DFT results

SrY2PtO6 in P21/c by r2SCAN shifted to the HSE06 gap → RI (long-wavelength limit) 2.07, optical permittivity ε_opt 4.30, refractive index at 589 nm 2.13, long-wavelength birefringence 0.028, optical birefringence at 589 nm 0.026, Abbe number V_d 29
P63/mmc CuS (0001) on F-43m BN (110) by r2SCAN+rVV10 → shortest distance across the interface 2.04 Å
Sr4Zn3Sb8 in I-42m by r2SCAN+rVV10 → width of the energy range where the principal components of Re ε differ in sign 1.19 eV, average interband ε₂ between 800 and 2500 nm 11
La2ScGaO6 in P21/c, temperature: 300 by r2SCAN → c-axis lattice thermal conductivity at room temperature from the Boltzmann transport equation with r2SCAN 4.84 W m⁻¹ K⁻¹
AgMg (110)/CaF2 (110) by r2SCAN+rVV10 (remark: this method failed a lab check: a work of adhesion's change between two substrates) → W_sep 0.58 J m⁻², work of adhesion (capped at twice the metal surface energy) 0.58 J m⁻², Young's contact angle 118 °
Hf2PdPt in Pmn21 by r2SCAN → avg. Bader charge (Hf) 1.75 e, avg. Bader charge (Pd) -1.45 e, avg. Bader charge (Pt) -2.06 e
(010) Hf2ZrCoCu2Al3 surface in Amm2, t_film = 5.6 Å by r2SCAN → surface energy σ 2.2 J m⁻²
indium sulfide in I41md by HSE06 → calculated bandgap energy 2.9 eV; vs observed: In2S3 (β, I41/amd): band gap 2.1 eV (indirect)
hexagonal CsCdCl3 in P63/mmc by r2SCAN+rVV10 → bulk modulus B_0 30 GPa
NaSr3TaO6 in R-3c by r2SCAN → bulk modulus B_0 102 GPa
P42/mnm MoO2 (100) on I-42d CuInS2 (103) by r2SCAN+rVV10 (remark: this method failed a lab check: work of separation) → W_sep 1.02 J m⁻²
Zr3TiSe8 in R-3m by r2SCAN+rVV10 → EFG V_zz (Zr) -2.45 ×10²¹ V/m², η of the EFG at Zr 0.06, abs(C_Q) for Zr 10.4 MHz, position of the highest-frequency peak in the zirconium NQR spectrum 3.13 MHz, EFG V_zz (Ti) -1.53 ×10²¹ V/m², η of the EFG at Ti 0.00
Fe4CoB3 in Cmcm, (111) surface by r2SCAN → electron work function 5.0 eV
CsMgPdF6 in Imma by r2SCAN → EFG V_zz (Cs) -3.98 ×10²¹ V/m², η of the EFG at Cs 0.19, abs(C_Q) for Cs 0.330 MHz, position of the highest-frequency peak in the cesium NQR spectrum 0.071 MHz, EFG V_zz (Mg) -2.18 ×10²¹ V/m², η of the EFG at Mg 0.09
AuGe in P63/mmc by r2SCAN → stiffness coefficient c11 118 GPa, stiffness coefficient c12 92.3 GPa, stiffness coefficient c13 74.8 GPa, stiffness coefficient c33 185 GPa, stiffness coefficient c44 18.3 GPa
MnSb2S4 in C2/m by r2SCAN+rVV10 and HSE06 → band center of the strongest IR absorption 165 cm^-1, absolute infrared intensity of the most intense band 1676 km/mol, IR intensity summed over all modes 3888 km/mol, frequency of the highest polar LO mode 342 cm^-1
Be2GeSiAs4 in I-4 by HSE06 + spin-orbit coupling → intrinsic thermopower at 600 K with a scattering rate proportional to the density of states -467 μV/K, intrinsic thermopower at 900 K with a scattering rate proportional to the density of states -310 μV/K
non-crystalline Ge25Sb18Se57 by r2SCAN+rVV10 (remark: a learned potential made the glass; this method failed its lab check; its conductivities tend to be low) → κ_AF at 100 K 0.148 W m⁻¹ K⁻¹, κ_AF at 150 K 0.157 W m⁻¹ K⁻¹, κ_AF at 200 K 0.161 W m⁻¹ K⁻¹, κ_AF at 250 K 0.163 W m⁻¹ K⁻¹, κ_AF at 400 K 0.165 W m⁻¹ K⁻¹, κ_AF at 500 K 0.166 W m⁻¹ K⁻¹
CaYCuTe3 in P21/m, electrons by HSE06 + spin-orbit coupling → thermopower at room temperature for a doping level of 1e+18 cm⁻³ -454 μV/K, thermopower at room temperature for a doping level of 1e+19 cm⁻³ -256 μV/K, thermopower at room temperature for a doping level of 1e+20 cm⁻³ -73 μV/K
CsNaTe in P4/nmm by r2SCAN+rVV10 → average Bader volume of Cs 42.8 Å3, average Bader volume of Na 10.7 Å3, average Bader volume of Te 63.6 Å3
CuSi2P3 in Cc by r2SCAN (remark: signs depend on the cell's orientation) → piezoelectric coefficient d31 0.5 pC/N, piezoelectric coefficient d32 0.6 pC/N, piezoelectric coefficient d33 -1.7 pC/N, piezoelectric coefficient d35 0.6 pC/N
Rb3CuMn2Cl9 in C2/m by r2SCAN+U → electron effective mass perpendicular to the ab plane 0.48 m0, m_e*[010] 0.66 m0, m_e* along a 4.7 m0
Cu3Au-type Ni3In, in the ferromagnetic phase by r2SCAN → magnetic moment per atom 0.2 μ_B/atom
MgNb4O10 in P1 by r2SCAN → average electron effective mass 1.20 m0